| Compound | Symmetry | Theory | Remark | Result |
|---|---|---|---|---|
| 3R-WS2 | R3m | DFT (LDA) | - | conventional cell volume (hexagonal axes, Z = 3) 154.2 Å³ |
| K3Bi2NpTe6 | C2/m | r2SCAN+rVV10 | - | volume of the unit cell 877.7 Å³; number of atoms in the cell 24 |
| AgNi(SeO3)2 | P2_1/c | DFT (r2SCAN) | - | conventional cell volume (Z = 2) 245.2 Å³; volume per atom 12.26 Å³ |
| InAs | I4/m | MACE-MPA-0 (machine-learned potential) | - | unit-cell volume (Z = 8) 386.9 Å³; volume per atom 24.18 Å³ |
| In3Ga3As5Sb | Cm | DFT (LDA) | - | unit cell volume (24 atoms) 617.9 Å³ |
| LaNb2Ru3 | P4/mmm | PET-OMat-S (machine-learned potential) | - | volume of the unit cell 110.0 Å³; number of atoms in the cell 6 |
| Ca4Pd3Bi8 | P-4m2 | r2SCAN+rVV10 | - | cell volume V (15 atoms) 406.6 Å³ |
| RbLuO2 | R-3m | PET-MAD-S 1.6+D3(BJ) (machine-learned potential) | - | volume of the unit cell (hexagonal axes) 192.3 Å³; number of formula units Z 3; volume per atom 16.03 Å³ |
| PrPtGeSi2 | Imm2 | DFT (r2SCAN) | - | conventional cell volume (Z = 2) 187.3 Å³; volume per atom 18.73 Å³ |
| Ba3CaFe2S9 | P3m1 | DFT-PBEsol | not the ground state | unit cell volume (Z = 1) 324.1 Å³; volume per atom 21.60 Å³ |
| Li2SrTa2Te7 | I4/mmm | DFT-PBE | - | conventional cell volume (Z = 2) 706.8 Å³ |
| CuPt-ordered InGaP2 | R3m | MACE-MPA-0 (machine-learned potential) | - | unit cell volume (hexagonal axes, 12 atoms) 286.6 Å³; volume per atom 23.88 Å³ |
| YbCu4Ag | F-43m | DFT (r2SCAN) | - | unit cell volume (24 atoms) 353.0 Å³ |
| La2SiTe | P6_3/mmc | r2SCAN+rVV10 | - | unit cell volume (Z = 2) 263.1 Å³ |
| YTiWO5N | Pna2_1 | HSEsol | - | unit cell volume 410.4 Å³; number of atoms in the cell 36 |
| Ba2VO(AsO4)2 | P21 | r2SCAN+U | - | cell volume 421.7 Å³; number of formula units Z 2 |
| MgSc4Zr | P4/mmm | HISS | - | volume of the unit cell (6 atoms) 147.1 Å³ |
| PdH | Fm-3m | LAK | - | volume of the unit cell (8 atoms) 73.44 Å³ |
| vacancy-ordered double perovskite cesium hexabromoplatinate(IV) | Fm-3m | DFT (r2SCAN) | - | unit-cell volume (36 atoms) 1259 Å³ |
| C6H14N4O4S2 | P-1 | SevenNet-l3i5+D3(BJ) (machine-learned potential) | doubtful: it relaxed to a cell whose proportions differ from the given one's by over 8% | volume of the conventional unit cell (30 atoms) 301.8 Å³ |
| NiAs-type rhodium monotelluride | - | DFT (r2SCAN) | - | unit cell volume 79.95 Å³; number of atoms in the cell 4; volume per atom 19.99 Å³ |
| MoRu3Al2 | P4/mmm | PET-OMAD-S (machine-learned potential) | - | cell volume (Z = 1) 81.42 Å³ |
| Al3Ni2 | Immm | PET-MAD-S 1.6 (machine-learned potential) | - | unit-cell volume (10 atoms) 130.0 Å³; volume per atom 13.00 Å³ |
| YbCu2 | Imma | DFT (r2SCAN) | - | unit cell volume 208.2 Å³; number of formula units Z 4 |